Calculated properties

compound; symmetry; method; remark; total magnetic moment per formula unit [μB]
Si2ON2; Cmc21; r2SCAN+D4; -; 0.00
Pb2TiO4; P42/mbc; r2SCAN+rVV10; -; 0.00
FeHgO; C2/m; MGGAC; another spin order may be lower; 3.55
La2RhRuO8; P-1; r2SCAN; -; 0.00
LiMn31Si8B12; Pm; r2SCAN; the magnetic order is undecided; 85.10
CdIn5O8; F-43m; r2SCAN; -; 0.00
Co3PtNi4; P4/mmm; r2SCAN; -; 8.70
Mg2RuIrSi2; P-4m2; r2SCAN; -; 0.00
Mg4Mn2As2Te3; I-4m2; r2SCAN; -; 0.00
CoCu; I41/amd; PBEsol; another spin order may be lower; 1.65
Fe2MnAl; P4/mmm; r2SCAN; -; 3.81
AgVWO6; P-1; r2SCAN; -; 0.00
cesium iodide; I4/mmm; PBE; -; 0.00
Ir3Co5; Pmm2; PBEsol; "doubtful; another spin order may be lower"; 6.71
beta-cristobalite-type germanium dioxide; I-42d; HSE06; -; 0.00
AgHgTeBr; Pbam; r2SCAN+rVV10; -; 0.00